Calculated properties

- C10H8BrNO3 (P21): r2SCAN+rVV10 shifted to the HSE06 gap direct absorption edge (α = 1 μm⁻¹) 3.87 eV, calculated optical absorption onset relative to Eg 0.10 eV, direct absorption edge (α = 10 μm⁻¹) 4.08 eV, α_direct at λ = 589 nm 0.00 per μm, ideal PCE at 0.5 μm absorber thickness (direct transitions only) 0.1 %
- Sn4GeTe5 (I4): PBEsol lowest optical-branch frequency at the BZ center (negative for an imaginary mode) 28.57 cm-1, average κL at 300 K 1.886 W/m-K, in-plane (⊥ c) lattice thermal conductivity at 300 K 1.862 W/m-K, c-axis lattice thermal conductivity at 300 K 1.933 W/m-K, orientation-averaged phonon thermal conductivity at 300 K for isotopically pure material 1.899 W/m-K
- LaPt6Ga4 (P-6m2): r²SCAN ħω_p 3.85 eV, rms Fermi velocity ⟨v_F²⟩^(1/2) 4.54 ×10⁵ m/s, ρ0 × λ 16.5 ×10⁻¹⁶ Ω m², lowest plasma frequency ωp 3.74 eV, ħω_p (max) 4.05 eV, electrical resistivity times electron mean free path (ρ·λ) for transport along the best axis 14.0 ×10⁻¹⁶ Ω m²
- Fe3(BO3)F3 (P63/m), at 300 K: r2SCAN+U κL along a 3.7 W/m-K, lattice thermal conductivity along the b axis 3.7 W/m-K, lattice thermal conductivity along [001] 7.0 W/m-K
- Ba₂Ag₂Al (Immm): PET-OMAD-S (machine-learned potential) (remark: without LO-TO splitting) ω_max(Γ) 243 cm-1
- La₃YSe₄ (Cmmm): r2SCAN+rVV10 (remark: metallic, and in good metals electrons carry most of the heat) B/G 2.28, longitudinal wave velocity 4.43 km s⁻¹, transverse sound velocity 2.33 km s⁻¹, average sound velocity 2.61 km s⁻¹, Debye temperature 259 K, minimum lattice thermal conductivity κ_min 0.56 W/m-K
- P6̄m2 WC(101̄0)/P6₃mc BeO(112̄0) junction: r2SCAN+rVV10 (remark: this method failed a lab check: work of separation) work of separation 0.38 J/m²
- NdCuIn₃ (I4mm): PBEsol (remark: doubtful) mean density of states in a window of roughly ±0.2 eV centred on EF 1.510 states/eV per atom
- CaLa₃ (P6̄m2): PBEsol lowest optical-branch frequency at the BZ center (negative for an imaginary mode) 23.93 cm-1
- Cs₃LaCl₆ (C2/c): r2SCAN+rVV10 mean atoms-in-molecules (AIM) charge on Cs 0.87 e, mean atoms-in-molecules (AIM) charge on La 2.10 e, mean atoms-in-molecules (AIM) charge on Cl -0.79 e
- TiVIn₂ (P4/mmm): r²SCAN mean imaginary part of the interband dielectric function from 800 to 2500 nm 25
- Lu2SiSe (R-3m): r²SCAN ΔEf -1.39 eV atom⁻¹